CaMg2As2 in P-3m1, neutral Ca vacancy, Ca-rich | r2SCAN meta-GGA | unrelaxed formation energy 5.36 eV | change of net moment 0.0 μB
ZnInAlTe4 in I-4, at 300 K | r2SCAN+rVV10 | frequency below which heat is carried (50%) 31 cm-1 | frequency below which heat is carried (90%) 59 cm-1
VRhIrPt in Pmmm | r2SCAN meta-GGA | interband ε2 (3 eV) 27 | interband ε2 (5 eV) 6.4
C8H10N4O4S in P-1 | r2SCAN+rVV10 shifted to the HSE06 gap | calculated onset above band gap 0.13 eV | onset of direct absorption at 10 per μm 3.60 eV | direct absorption at 589 nm 0.00 per μm | efficiency of an ideal solar cell 0.5 μm thick by direct absorption 9.7 %
Sr6(BP4O16)(PO4) in I-4c2 | r2SCAN meta-GGA | electron mass (in the ab plane) 0.56 m_e | electron mass (along c) 0.61 m_e
TaFeNi2 in I4/mmm | PET-OMat-S (machine-learned potential) | lowest optical phonon at the zone centre (negative if imaginary) 172.7 cm⁻¹
Sr4As2O in I4/mmm, C replacing As | r2SCAN+rVV10 with HSE06 band edges | zero phonon line (hole capture at charge -1) 1.11 eV | relaxation energy (hole capture at charge -1) 0.43 eV | mean phonon energy (hole capture at charge -1) 22 meV | classical barrier to nonradiative capture (hole capture at charge -1) 0.27 eV | emission peak if radiative (hole capture at charge -1) 0.68 eV | emission width at 300 K (hole capture at charge -1) 0.36 eV
Fe9Ti3O16 in P-1 | r2SCAN+U | energy above hull 10 meV/atom | density 4.84 g/cm³
BaPdZn6 in P4/mmm | r2SCAN meta-GGA | colour CIELAB (L*) 88 | colour CIELAB (a*) 0.00 | colour CIELAB (b*) 4 | colour CIELAB (C*) 4
InGa3P4 in Pm, at 3 GPa | r2SCAN meta-GGA | lowest optical phonon at the zone centre (negative if imaginary) 57.79 cm⁻¹
BeSi2O5 in Aem2 | r2SCAN+rVV10 | bulk modulus 72 GPa
GeBiTe3 in P21/m, sheet, 1 layer | DFT-LDA | cleavage energy 0.42 J/m²
spinel MgSc2Se4, Br replacing Se | HSE06 hybrid DFT | transition level above valence band (+1/0) 2.00 eV | transition level below conduction band (+1/0) 0.03 eV
MgIn2Ti(BO3)4 in R-3 | HSE06 hybrid DFT | calculated band gap with spin-orbit coupling 3.45 eV | density 4.54 g/cm³ | energy above competing phases 59 meV/atom
Zr2Zn2Ga in Cmmm | r2SCAN meta-GGA | mean Bader charge (Zr) 1.18 e | mean Bader charge (Zn) -0.73 e | mean Bader charge (Ga) -0.90 e
Y4Rh3Au in P4/mmm | r2SCAN meta-GGA | states at the Fermi level per eV per atom of its element (Y 4d) 0.45 | states at the Fermi level per eV per atom of its element (Rh 4d) 0.58 | states at the Fermi level per eV per atom of its element (Au 5d) 0.091